DFT results

compound & symmetry & method & result \\
\hline
MoNb$_2$Ta & Pmmm & DFT-LDA & cell volume 65.90 Å³; number of atoms in the cell 4 \\
AsClO$_4$Y$_4$ & P2/m & DFT (PBE) & cell volume 173.4 Å³; number of atoms in the cell 10 \\
Ba$_3$Cl$_3$CsSi & Pm$\bar{3}$m & r2SCAN meta-GGA & cell volume (8 atoms) 295.8 Å³ \\
Ge$_3$PbTe$_4$ & Cm & PET-OMat-S (machine-learned potential) & cell volume (Z = 2) 486.7 Å³ \\
B3 beryllium telluride & - & DFT (PBEsol) & cell volume 177.8 Å³; number of formula units Z 4 \\
cubic antiperovskite OSnSr$_3$ & - & WC & cell volume (5 atoms) 132.8 Å³ \\
β-cadmium diphosphide & - & PBE0 & cell volume (24 atoms) 561.1 Å³ \\
GaGe$_3$Ru$_4$ & R3 & r2SCAN+rVV10 & cell volume (hexagonal axes) 336.7 Å³; number of formula units Z 3 \\